The (C(B)–S(N)) defect complex in zinc blende boron nitride was studied in DFT-HSE06 (remark: C_B–S_N can rearrange into a lower defect), where its complex binding energy (p-type limit, EF = Ev, energy released on pairing) equals -0.57 eV and its complex binding energy (EF = Ev + Eg/2, energy released on pairing) equals -0.56 eV.
tetragonal FePd4Cu4 (I4/mmm) was studied in DFT-r2SCAN, where its formation enthalpy equals -0.1 eV/atom.
Within r2SCAN+rVV10, amorphous Zn44In30Ga26 oxide (remark: a learned potential made the glass) is found to have a harmonic cV at 100 K of 0.201 J g⁻¹ K⁻¹, a harmonic cV at 150 K of 0.289 J g⁻¹ K⁻¹, a harmonic cV at 200 K of 0.356 J g⁻¹ K⁻¹, a harmonic cV at 250 K of 0.405 J g⁻¹ K⁻¹, a harmonic cV at 300 K of 0.439 J g⁻¹ K⁻¹ and a harmonic cV at 400 K of 0.483 J g⁻¹ K⁻¹.
Within DFT-r2SCAN, YNi4In6 (I-42m) is found to have a real part of the dielectric function at 633 nm of 8.5 and an imaginary dielectric function ε2(633 nm) of 29.
Within DFT-PBEsol, CaMg (Pm-3m) is found to have a shear modulus μ of 13 GPa and a Young's modulus of 34 GPa.
trigonal Ba3In2Ga4 (P3m1) was studied in DFT-r2SCAN, where its plasma frequency ωp equals 2.28 eV, its Fermi-surface rms average of vF equals 4.05 ×10⁵ m/s, its ρ0 × λ equals 43.4 ×10⁻¹⁶ Ω m², its lowest Drude plasma frequency equals 0.89 eV, its largest intraband plasma frequency equals 2.72 eV and its best-axis ρλ equals 31.2 ×10⁻¹⁶ Ω m².
Within r2SCAN+rVV10 shifted to the HSE06 gap, monoclinic SnTc2F8 (C2/m) is found to have a n∞ of 2.01, an optical dielectric constant of 4.04, a 589 nm refractive index of 2.10, a zero-frequency electronic birefringence Δn(0) of 0.446, a 589 nm birefringence of 0.543 and an Abbe number (νd) of 14.
Zn3SnS2F6 (P-3m1) was studied in DFT-r2SCAN, where its E_hull equals 75 meV per atom, its cohesive energy equals 3.62 eV/atom, its mass per unit volume equals 4.52 g/cm3 and its ΔEf with SOC equals -2.043 eV/atom.
I(S) in 1T-titanium disulfide (site fraction 1/18) was studied in r2SCAN+SOC (remark: doubtful: it includes the strain energy of another functional's geometry), where its energy of substitution equals 0.4 eV.
the R-3m RbPrSe2(10-14)/P-4m2 Ga2AsP(112) [zincblende (110)] heterointerface was studied in r2SCAN+rVV10 with HSE06 band edges (remark: 4f levels left out), where its valence-band offset (RbPrSe2 minus Ga2AsP) equals -0.66 eV and its conduction-band offset (RbPrSe2 minus Ga2AsP) equals 0.09 eV.
Within DFT-PBEsol, orthorhombic ZrNbWPd (Immm) (uniaxial strain ε = +2% along [010]) is found to have a wavenumber of the lowest-lying optical phonon at the Brillouin zone centre (negative if imaginary) of 47.70 cm⁻¹.
Within DFT-r2SCAN, the 193Ir Mössbauer spectrum of ScIrIn2 (Cmcm) is found to have an Ir Mössbauer isomer shift with respect to iridium metal of 0.46 mm/s.
tetragonal Hf2NbSn (P4/mmm) was studied in DFT-r2SCAN, where its N(EF) equals 0.63 per eV per atom.
Within DFT-HSE06, orthorhombic Tl2SbF5 (Cmcm) is found to have a calculated direct gap Eg^dir of 4.49 eV, a calculated band gap in the presence of spin-orbit coupling of 4.29 eV and a calculated lowest direct bandgap including spin-orbit interaction of 4.33 eV.
K2CeTa5O15 (P4/mbm) was studied in r2SCAN+U, where its conduction-band effective mass parallel to the ab plane equals 2.5 m_e and its electron effective mass along the c axis equals 0.42 m_e.
The (10-10) surface of Cr2N (P-31m) (ending in Cr2N over Cr2N and Cr2N) was studied in DFT-r2SCAN, where its isotropic surface stress f (tensile positive) equals 1.2 N/m.
Within DFT-r2SCAN, orthorhombic Au2GaBi (Pmmn) is found to have a lightness in the CIE L*a*b* color space of 90, an a* of 0.00, a CIELAB b* (+ yellow, − blue) of 4 and a C* value in CIELAB color space of 4.
triclinic Ni3As2O8 (P-1) was studied in PBEsol+DMFT, where its maximum PM-phase persistent d-shell moment equals 1.896 Bohr magnetons and its maximum instantaneous local moment of a d shell equals 1.925 Bohr magnetons.
Within r2SCAN+rVV10, triclinic C18H22CuN4O8 (P-1) is found to have a mean Bader effective charge QB of N of -1.25 e, a mean Bader effective charge QB of H of 0.16 e, a mean Bader effective charge QB of Cu of 1.18 e, a mean Bader effective charge QB of C of 0.57 e and a mean Bader effective charge QB of O of -1.25 e.
Within DFT-HSE06, orthorhombic LiGeNbO5 (Pnma) is found to have a calculated bandgap energy of 5.2 eV.
Within DFT-r2SCAN, orthorhombic BaSrAuZn (Amm2) (remark: metallic, and in good metals electrons carry most of the heat) is found to have a bulk-to-shear modulus ratio of 2.70, a longitudinal acoustic velocity of 2.62 km/s, a transverse sound velocity of 1.31 km/s, a vm of 1.47 km/s, a ΘD of 137 K and a minimum phonon thermal conductivity of 0.29 W m-1 K-1.
Within r2SCAN+rVV10, C8H20BNaO4 (P21212) is found to have a hole mass along the a-axis of 12 m_e and an effective mass of holes in the c direction of 37 m_e.
V(O) in triclinic SrY2Si3O10 (P-1) (2i Wyckoff site with reduced coordinates (0.03, 0.71, 0.04)) was studied in DD-RSH-CAM, where its transition level ε(2+/0) measured from the VBM equals 4.77 eV, its transition level ε(2+/0) measured down from the CBM equals 4.08 eV, its transition level ε(0/-) measured from the VBM equals 8.14 eV and its transition level ε(0/-) measured down from the CBM equals 0.71 eV.
K3TbCl6 (P21/c) was studied in r2SCAN+rVV10 (remark: 4f levels left out), where its E_hull equals 24 meV per atom and its mass per unit volume equals 2.70 g/cm3.
Within rVV10, tetragonal Mg2PbSiBi4 (I-4) is found to have a density of electronic states g(E) within roughly 0.2 eV on either side of the Fermi level of 0.100 states/eV per atom.
Within OFR2, Ag2CdSnSSe3 (Cm) is found to have a V/N of 26 Å³/atom.
N vacancy in orthorhombic ZnGeN2 (Pna21) (site 4a at 0.1 0.14 0.39, in equilibrium with the phases into which the crystal would decompose) was studied in r2SCAN with HSE06 band edges (remark: further charges may be stable), where its ΔEf(q = +3) with the Fermi energy at the VBM equals -0.55 eV, its ΔEf(q = +1) with the Fermi energy at the VBM equals -0.15 eV, its ΔEf(q = 0) with the Fermi energy at the VBM equals 2.48 eV, its ΔEf(q = -1) with the Fermi energy at the VBM equals 5.55 eV and its ΔEf(q = -2) with the Fermi energy at the VBM equals 9.73 eV.
tetragonal Ba2CaRuO6 (I4/m) was studied in DFT (LDA) (remark: not the ground state; doubtful: it includes the strain energy of another functional's geometry), where its formation enthalpy equals -2.6 eV/atom.
orthorhombic TiVCr (Imma) was studied in DFT-r2SCAN, where its plasma frequency ωp equals 3.90 eV, its Fermi-surface rms average of vF equals 2.45 ×10⁵ m/s, its ρ0 × λ equals 8.78 ×10⁻¹⁶ Ω m², its lowest Drude plasma frequency equals 3.49 eV, its largest intraband plasma frequency equals 4.30 eV and its best-axis ρλ equals 7.59 ×10⁻¹⁶ Ω m².
monoclinic KAsF4 (C2) was studied in DFT-PBEsol (remark: doubtful), where its orientationally averaged effective hole mass (harmonic average) equals 6.737 m_e.
CuIn2AsSe2 (I-4m2) was studied in DFT-r2SCAN, where its V/N equals 26 Å³/atom.
Within r2SCAN+rVV10, triclinic TlHg2AlBr4 (P1) is found to have an E_hull of 73 meV per atom, a cohesive energy of 2.52 eV/atom, a mass per unit volume of 6.16 g/cm3 and a ΔEf with SOC of -0.792 eV/atom.